Within DFT-r2SCAN, trigonal La3Ga4Si6 (space group P-3m1) is found to have a NN Si–Si separation of 2.45 angstrom, a shortest Ga–Si distance of 2.49 angstrom and a shortest La–Si distance of 3.12 angstrom.
orthorhombic BaCaGaGe (space group Amm2) was studied in DFT-r2SCAN (remark: metallic, and in good metals electrons carry most of the heat), where its bulk-to-shear modulus ratio equals 1.40, its longitudinal wave speed cL equals 3.79 km/s, its transverse acoustic velocity equals 2.29 km/s, its average sound speed v_avg equals 2.53 km/s, its characteristic Debye temperature Θ equals 241 K and its κL,min equals 0.47 W/mK.
Ti2GeSi (space group P21/m) was studied in DFT-r2SCAN, where its DOS at EF equals 0.24 per eV per atom.
monoclinic CuSnSbSe3 (space group P2_1/m) was studied in r2SCAN+rVV10, where its average QTAIM atomic volume of Cu equals 13.0 Å^3, its average QTAIM atomic volume of Sn equals 23.6 Å^3, its average QTAIM atomic volume of Sb equals 22.0 Å^3 and its average QTAIM atomic volume of Se equals 29.4 Å^3.
tetragonal LaMgSi (space group I4_1md) was studied in DFT-PBEsol, where its bulk modulus B equals 61 GPa.
Within r2SCAN+U, NaTlUF6 (space group P-31c) is found to have an energy above the hull (EAH) of 99 meV per atom and a calculated density of 5.29 g/cm3.
YCo4B (space group P6/mmm) was studied in DFT-r2SCAN, where its F_vib including zero-point energy at 50 K equals 45 meV per atom, its F_vib including zero-point energy at 100 K equals 43 meV per atom, its F_vib including zero-point energy at 200 K equals 30 meV per atom, its F_vib including zero-point energy at 298 K equals 7 meV per atom, its F_vib including zero-point energy at 600 K equals -103 meV per atom and its F_vib including zero-point energy at 1000 K equals -307 meV per atom.
monoclinic Na2Ga2O2SSe (space group Pm) ((001)-plane biaxial strain: +2%, cell clamped out of plane) was studied in GW (G0W0@PBE), where its theoretical smallest valence-to-conduction band gap at the same k-point equals 3.978 eV.
La2Rh4ZnSi3 (space group P-4m2) was studied in DFT-r2SCAN, where its reflectance at a wavelength of 450 nm equals 45 %, its reflectance at a wavelength of 550 nm equals 50 %, its reflectance at a wavelength of 633 nm equals 53 % and its reflectance at a wavelength of 650 nm equals 53 %.
InGaTe (space group P3m1) was studied in r2SCAN+rVV10, where its imaginary dielectric function ε2 (interband only) at 0.5 eV equals 9.9, its imaginary dielectric function ε2 (interband only) at 0.75 eV equals 13, its imaginary dielectric function ε2 (interband only) at 1 eV equals 21, its imaginary dielectric function ε2 (interband only) at 1.25 eV equals 30, its imaginary dielectric function ε2 (interband only) at 1.5 eV equals 33 and its imaginary dielectric function ε2 (interband only) at 2 eV equals 44.
Within DFT-HSE06, orthorhombic C7H7N3 (space group Pca2_1) is found to have a theoretical smallest direct gap of 3.26 eV and a theoretical Eg (with SOC) of 3.26 eV.
elpasolite Cs2NaYF6 was studied in DFT-r2SCAN, where its root-mean-square displacement of Cs along one axis at 298 K equals 0.126 angstrom, its root-mean-square displacement of Na along one axis at 298 K equals 0.115 angstrom, its root-mean-square displacement of Y along one axis at 298 K equals 0.095 angstrom and its root-mean-square displacement of F along one axis at 298 K equals 0.142 angstrom.